Simulation summary

compound; space group; method; degree of elongation of the equilibrium particle shape; flatness of the crystal's equilibrium form; area fraction of the dominant facet family in the Wulff shape [%]; weighted surface energy γ̄ (Wulff shape) [J/m²]; formation energy ΔEf for a 5 nm crystallite [eV per atom]; sphericity of the Wulff shape
monoclinic scandium zirconium nitride (ScZr₅N₄); C2/m; r²SCAN; 1.01; 1.03; 59; 1.59; -1.396; 0.83